[r²SCAN0] KEuSiS₄ (P2₁): spin magnetic moment of Eu = 6.11 μ_B
[DFT (PBEsol)] rock-salt EuTe: spin magnetic moment of Eu = 6.80 μ_B [experimental value: ordered moment = 6.94 μB (NaCl type, for Eu, extrapolated to 0 K)]